DFT results

| formula | symmetry | theory | result |
|---|---|---|---|
| Fe3Ni5 | #160 | EAM (force field) | unit cell volume (hexagonal axes) 259.7 Å³; number of atoms in the cell 24 |
| HfPt3Zr4N2 | #69 | PBEsol | unit cell volume (Z = 4) 652.8 Å³ |
| MgAg4In2 | P63/mmc | r2SCAN | unit cell volume (Z = 2) 273.8 Å³; volume per atom 19.56 Å³ |
| NbNi2Al3 | #123 | rMS-RPBEl | unit cell volume 80.88 Å³; number of formula units Z 1 |
| Bi2Sn3Te6 | #166 | r2SCAN+rVV10 | unit cell volume (hexagonal axes) 1109 Å³; number of formula units Z 3; volume per atom 33.62 Å³ |
| Ti5CuBi3 | P63/mcm | r2SCAN | unit cell volume (18 atoms) 336.2 Å³ |
| Hf3Ge4Si2 | #21 | rev-vdW-DF2 | unit cell volume (18 atoms) 315.4 Å³ |
| NaCa2ScCl8 | #10 | r2SCAN+rVV10 | unit cell volume (12 atoms) 310.1 Å³ |
| ZrS3 | P21/m | vdW-DF3-opt2 | unit cell volume (8 atoms) 164.6 Å³ |
| SnWSe4 | #10 | rev-vdW-DF2 | unit cell volume 143.9 Å³; number of atoms in the cell 6 |
| cubic spinel CdIn2O4 | - | MACE-MPA-0 (machine-learned potential) | unit cell volume 809.5 Å³; number of atoms in the cell 56 |
| PbMg2Br6 | #8 | PET-OMat-S+D3(BJ) (machine-learned potential) | unit cell volume (Z = 2) 520.8 Å³; volume per atom 28.93 Å³ |
| SrAu2Ge2 | #69 | PBEsol | unit cell volume 419.5 Å³; number of formula units Z 4 |
| HfWN2 | #187 | PET-OMAD-S (machine-learned potential) | unit cell volume 42.41 Å³; number of formula units Z 1 |
| KLiTa2W16Se6S30 | #164 | r2SCAN+rVV10 | unit cell volume 1146 Å³; number of atoms in the cell 56; volume per atom 20.47 Å³ |
| CoAsS | #198 | r2SCAN | unit cell volume 171.8 Å³; number of formula units Z 4 |
| AcIr2In2 | #139 | r2SCAN+rVV10 | unit cell volume 225.8 Å³; number of atoms in the cell 10 |
| Zr4Ru3Rh | #38 | PBEsol | unit cell volume 277.0 Å³; number of atoms in the cell 16; volume per atom 17.31 Å³ |
| CoIn8 | #97 | r2SCAN | unit cell volume (Z = 2) 447.3 Å³ |
| LiGeBr3 | #161 | r2SCAN+rVV10 | unit cell volume (hexagonal axes, 30 atoms) 828.3 Å³ |
| InAlO3 | #12 | PBEsol | unit cell volume (20 atoms) 236.8 Å³ |
| HfTi2PtAu2Al3 | #38 | PBEsol | unit cell volume 301.1 Å³; number of formula units Z 2 |
| FeRu2Co3Ni6 | #8 | PBEsol | unit cell volume (24 atoms) 264.4 Å³ |
| Rb4CsH5 | #166 | r2SCAN | unit cell volume (hexagonal axes) 842.1 Å³; number of atoms in the cell 30 |